Formula, Space group, System, Functional, Result
yttrium silver selenide (YAgSe2), No. 10, at the lattice parameters of YAgS2, r²SCAN, "lowest Γ-point phonon frequency excluding acoustic modes (imaginary reported as negative) 45.50 cm^-1; relative permittivity εr (electronic contribution, averaged over directions) 7.722; long-wavelength refractive index n∞ averaged over polarisation directions 2.779"
ordered Hf0.25Ti0.75P, No. 221, -, GGA-PBEsol, lowest Γ-point phonon frequency excluding acoustic modes (imaginary reported as negative) 96.99 cm^-1
hafnium platinum sulfide (HfPt3S8), No. 164, "(0001) biaxial strain, ε = +1.5%", rVV10, lowest Γ-point phonon frequency excluding acoustic modes (imaginary reported as negative) 22.47 cm^-1
Re-Al compound Re2Al, No. 139, -, GGA-PBEsol, lowest Γ-point phonon frequency excluding acoustic modes (imaginary reported as negative) 209.3 cm^-1; phonon-limited basal-plane resistivity at 300 K 12.04 uOhm cm; phonon contribution to the c-axis resistivity at 300 K 20.32 uOhm cm; electron-phonon coupling strength λ 0.346; mean free path le of conduction electrons at 300 K 10.88 nm